Computed values

Within HSE12, LaRu2FeO6 (space group R3) (remark: doubtful; another spin order may be lower) is found to have a net moment of 3.0 μB per formula unit.
Ce5P4S (space group Immm) was studied in PBEsol+U, where its total spin moment equals 2.01 μB per formula unit.
Within GGA-PBEsol, Co2V2O7 (space group C2/m) (remark: other calculations of this phase find no net moment) is found to have a magnetic moment of 6.00 μB per formula unit.
WV3Se8 (space group Cm) was studied in HSE06+D3(BJ) (remark: other calculations of this phase find no net moment), where its magnetic moment per formula unit equals 2.97 μB.